Simulation summary

According to r²SCAN+rVV10 shifted to the HSE06 gap, TaRb2Br4F2 (space group C2/m) has a long-wavelength index of refraction of 1.76, an electronic dielectric constant of 3.09, an index of refraction at 589 nm of 1.81, a birefringence Δn at long wavelengths of 0.142, a birefringence at 589 nm of 0.180 and a direct absorption onset at α = 1 μm⁻¹ of 2.79 eV.
According to r²SCAN, Fe3Sc2Si(0001) (space group P63/mmc) (top layer half a plane of Si, then Sc) has an E_surf of 2.18 J/m².
At the r²SCAN level, L12 Ni3Mn shows a phonon cutoff frequency of 310 cm⁻¹, a mean vibrational frequency of 213 cm⁻¹, a Debye temperature ΘD based on the mean phonon frequency ⟨ω⟩ of 409 K, a maximum phonon gap of 0 cm⁻¹, a vibrational zero-point energy of 39.6 meV/atom and a constant-volume specific heat capacity at 298 K of 0.394 J/(g K).
According to r²SCAN+rVV10 with HSE06 band edges, the monoclinic NbSb2(20-1)/cubic ZnS(110) interface (remark: this method failed a lab check: a barrier's change between two metals on one substrate) has a barrier height ΦBn of 1.75 eV and a barrier height ΦBp of 1.65 eV.
According to r²SCAN with HSE06 band edges, a phosphorus vacancy in Fe2MoP12 (space group Pbcn) (Wyckoff 8d, x = 0.17, y = 0.02, z = 0.8) has an unpaired electron number in the q = 0 state of 1.
According to r²SCAN, Ga3Zn4AgY2 (space group P-4m2) has a reflectance at 450 nm of 50 %, a reflectance at 550 nm of 50 %, a reflectance at 633 nm of 51 % and a reflectance at 650 nm of 53 %.
At the r²SCAN level, SrGeO3 (space group Pm-3m) shows a mass density of 6.29 g/cm^3, a decomposition energy (negative if stable) of 84 meV/atom and a crystal binding energy relative to isolated atoms of 5.28 eV per atom. Measurements on SrGeO3 (triclinic, P-1) find a density of 4.47 g/cm³ (direct density measurement).
According to r²SCAN, RbLiMgB4H16 (space group Aea2) has a magnitude of e²qQ/h at the Li site of 0.060 MHz, a frequency of the uppermost Li NQR line of 0.032 MHz, a zz component of the Mg electric-field-gradient tensor in its principal axis system of 0.71 ×10²¹ V/m², an EFG asymmetry parameter η at the Mg site of 0.74, a magnitude of e²qQ/h at the Mg site of 3.43 MHz and a frequency of the uppermost Mg NQR line of 0.948 MHz.
At the HSE06 level, InAgMg2Se4 (space group I-42m) shows a formation energy of -0.98 eV per atom.
At the r²SCAN-L level, Sb4Al3PAs6 (space group R3m) (remark: doubtful: it includes the strain energy of another functional's geometry) shows a formation energy of -0.10 eV per atom.
According to r²SCAN, SnRhLu (space group P-62m) has a shear modulus of elasticity of 48.4 GPa, an E of 128 GPa, a ν of 0.33, a mass density of 11 g/cm^3, a B of 121 GPa and an A^U of 0.70.
According to r²SCAN with HSE06 band edges, Ce on Bi's site in tetragonal scheelite BiVO4 (space group I41/a) has a (+/0) thermodynamic transition level above the valence band edge of 1.87 eV and a (+/0) thermodynamic transition level below the conduction band edge of 1.42 eV.
At the r²SCAN level, In4ZnAg3Ba2 (space group P-4m2) shows an occupation n_5p per Ba atom of 6.0, a centroid of the occupied Ba 5p PDOS (EF = 0) of -13.75 eV, an occupation n_4d per Ag atom of 9.8, a centroid of the occupied Ag 4d PDOS (EF = 0) of -5.00 eV, an occupation n_3d per Zn atom of 10 and a centroid of the occupied Zn 3d PDOS (EF = 0) of -7.33 eV.
At the PBEsol level, CaGe2Te3 (space group Immm) (remark: without LO-TO splitting) shows a highest phonon wavenumber at q = 0 (without LO–TO splitting) of 227 cm⁻¹.
According to r²SCAN, Pr4O4Se3 (space group Amm2) (remark: signs depend on the cell's orientation) has an electronic term of the EO tensor element r51 of 2.99 pm/V, an electronic term of the EO tensor element r13 of 1.32 pm/V, an electronic term of the EO tensor element r33 of 0.39 pm/V, an electronic term of the EO tensor element r23 of 0.00 pm/V and an electronic term of the EO tensor element r42 of 0.00 pm/V.
At the r²SCAN level, Nb2HfGe (space group Cmcm) shows a magnitude of e²qQ/h at the Ge site of 11.8 MHz and a frequency of the uppermost Ge NQR line of 1.90 MHz.
At the HSE06 level, Sr2VO9As2 (space group Cc) shows a max. abs. magnetic moment per V atom (within atomic spheres) of 0.73 Bohr magnetons.
At the HSE06 level, the tetragonal CuInSe2(110)/chalcopyrite CuAlTe2(110) heterointerface shows a valence band offset Ev(CuInSe2) − Ev(CuAlTe2) of -0.29 eV.
According to rVV10, Zn4Fe3Mn2 (space group P-3m1) (at 12 gigapascals) has a mean density of states in a window of roughly ±0.2 eV centred on EF of 0.690 states/eV per atom, a spin polarisation near the Fermi level of -3.76 % and a max. atomic spin moment ms of 2.742 Bohr magnetons.
At the r²SCAN+rVV10 level, In2YNaBr6 (space group R3) shows an occupation n_4d per Y atom of 1.7, an occupation n_5s per In atom of 2.0, a VBM-referenced center of mass of the occupied In 5s partial DOS of -2.01 eV, an occupation n_5p per In atom of 0.8, an occupation n_4p per Br atom of 5.4 and a VBM-referenced center of mass of the occupied Br 4p partial DOS of -2.08 eV.
At the r²SCAN+rVV10 level, Rh2BiTe3 (space group P-3m1) shows a CIE 1976 lightness of 79, an a* coordinate in CIELAB color space of -1, a colour coordinate b* of 0.00 and a CIELAB chroma C* of 1.
At the r²SCAN+rVV10 level, rhombohedral Pd20Te7(11-20) with a hexagonal Zr5Al3C(10-11) overlayer shows an ideal work of separation (W_sep) of 3.63 J/m², a closest atomic contact across the interface of 2.09 Å and an interfacial contact potential of -1.12 eV.
At the r²SCAN level, AcHO (space group R-3m) shows a formation energy of -2.36 eV per atom.
At the r²SCAN level, ZnH4C4O4 (space group C2) shows a total (electronic + ionic) dielectric constant of 3.9.
At the HSE06 level, the (010) surface of NaInI4 (space group P21/c) (ending in 2 I (out of 3 I) over I, In, I (out of 3 I) and 2 Na, from the bulk band edges) shows a surface IP of 7.12 eV.
According to MN12-SX, ZrNBr (space group Pmmn) has a computed E_gap of 3.19 eV.
At the r²SCAN level, Sc4Ru2RhGa (space group R-3m) shows an elastic stiffness C11 of 201 GPa, an elastic stiffness C12 of 109 GPa, an elastic stiffness C13 of 95.1 GPa, an elastic stiffness C33 of 213 GPa, an elastic stiffness C44 of 50.4 GPa and an elastic stiffness C14 of -12.9 GPa.
According to r²SCAN+SOC, Pd8Fe2V (space group C2/m) has a magnetocrystalline anisotropy constant of 0.19 MJ/m³, an anisotropy energy E_ani of 0.063 meV per magnetic atom, an anisotropy field of 1.1 T, a magnetic hardness parameter κ of 1.14, a theoretical (BH)_max of 36 kJ/m³ and a spin magnetization of 0.43 T.
At the r²SCAN+rVV10 level, C2H5F6N2Sb (space group P21/c) shows an E_above_hull of 142 meV/atom, a crystal binding energy relative to isolated atoms of 4.08 eV per atom, a mass density of 2.87 g/cm^3 and a formation enthalpy with spin-orbit coupling of -1.272 eV per atom.
At the r²SCAN level, Nb4O5N3 (space group Pmm2) shows a bulk modulus of 189 GPa.
At the r²SCAN level, AlTi6C4 (space group Cmcm) shows a bulk modulus of 191 GPa.
According to PBEsol, TiZnF6 (space group R-3) has a computed Eg (direct) of 4.254 eV.